{"formula": "PuCu2S3", "sg": "P21/m, monoclinic", "xc": "r2SCAN+rVV10", "unit cell volume [Å³]": 229.4, "number of formula units Z": 2, "volume per atom [Å³]": 19.12}
{"formula": "ScRb3P2", "sg": "Ibam, orthorhombic", "xc": "r2SCAN meta-GGA", "unit cell volume [Å³]": 837.6, "number of atoms in the cell": 24}
{"formula": "ZrHf3S2", "sg": "P-3m1, trigonal", "xc": "PET-OMat-S (machine-learned potential)", "unit cell volume [Å³]": 235.5, "number of formula units Z": 2}
{"formula": "sinoite (Si2N2O)", "xc": "r2SCAN meta-GGA", "unit cell volume (20 atoms) [Å³]": 237.4}
{"formula": "RbAgUTe3", "sg": "Cmcm", "xc": "r2SCAN+rVV10", "unit cell volume [Å³]": 812.9, "number of formula units Z": 4, "volume per atom [Å³]": 33.87}
{"formula": "BiPbTl2", "sg": "P4mm, tetragonal", "xc": "DFT (PBEsol)", "unit cell volume [Å³]": 120.0, "number of formula units Z": 1, "volume per atom [Å³]": 29.99}
{"formula": "NiCu2GeS4", "sg": "I-4, tetragonal", "xc": "PET-OMat-S (machine-learned potential)", "unit cell volume [Å³]": 288.9, "number of atoms in the cell": 16, "volume per atom [Å³]": 18.05}
{"formula": "Sn2Cd2AsSb3", "sg": "C2, monoclinic", "xc": "HSE06 hybrid DFT", "unit cell volume [Å³]": 527.9, "number of formula units Z": 2}
{"formula": "B2 MnNi", "sg": "Pm-3m", "xc": "DFT-LDA", "unit cell volume (Z = 1) [Å³]": 22.68}
{"formula": "CrB-type AlHf", "xc": "r2SCAN meta-GGA", "unit cell volume (Z = 4) [Å³]": 150.2}
{"formula": "BiPb3Pt3Cs", "sg": "R-3m, rhombohedral", "xc": "r2SCAN meta-GGA", "unit cell volume (hexagonal axes, Z = 6) [Å³]": 1547, "volume per atom [Å³]": 32.23}
{"formula": "NiF", "sg": "I-4m2, tetragonal", "xc": "r2SCAN meta-GGA", "unit cell volume [Å³]": 43.68, "number of formula units Z": 2}
{"formula": "YSc3Se4", "sg": "Cmmm", "xc": "r2SCAN meta-GGA", "unit cell volume (Z = 2) [Å³]": 340.5}
{"formula": "MoWNb2", "sg": "C2/m, monoclinic", "xc": "rVV10", "unit cell volume [Å³]": 138.9, "number of formula units Z": 2}
{"formula": "SiGe4C", "sg": "P3m1", "xc": "DFT-LDA", "unit cell volume [Å³]": 107.3, "number of formula units Z": 1, "volume per atom [Å³]": 17.89}
{"formula": "Cr2CuS4", "sg": "C2/m, monoclinic", "xc": "PET-OMat-S (machine-learned potential)", "remark": "not the ground state", "unit cell volume [Å³]": 217.8, "number of formula units Z": 2}
{"formula": "Bi2MgTe4", "sg": "R-3m, rhombohedral", "xc": "r2SCAN+D3(BJ)", "unit cell volume (hexagonal axes, Z = 3) [Å³]": 681.0}
{"formula": "Sc2Sr2O5", "sg": "P4/mmm, tetragonal", "xc": "rigid-ion Morse (force field)", "unit cell volume (9 atoms) [Å³]": 133.6}
{"formula": "Bi3TeBr", "sg": "R3m, rhombohedral", "xc": "rev-vdW-DF2", "unit cell volume (hexagonal axes) [Å³]": 535.2, "number of formula units Z": 3, "volume per atom [Å³]": 35.68}
{"formula": "BaCu2InSe3S", "sg": "Cm", "xc": "DFT (PBEsol)", "unit cell volume [Å³]": 379.4, "number of formula units Z": 2}
{"formula": "ordered PbHf0.5Ti0.5O3", "sg": "Pmm2, orthorhombic", "xc": "r2SCAN meta-GGA", "unit cell volume (10 atoms) [Å³]": 136.0, "volume per atom [Å³]": 13.60}
{"formula": "NbTaZr4Si4", "sg": "P4/m, tetragonal", "xc": "SevenNet-l3i5 (machine-learned potential)", "unit cell volume [Å³]": 178.1, "number of formula units Z": 1}
{"formula": "RuNiCo2Mo4", "sg": "Pmm2, orthorhombic", "xc": "r2SCAN meta-GGA", "unit cell volume (16 atoms) [Å³]": 211.9}
{"formula": "SnInCo4Mn2", "sg": "R-3m, rhombohedral", "xc": "r2SCAN meta-GGA", "unit cell volume (hexagonal axes) [Å³]": 318.0, "number of atoms in the cell": 24}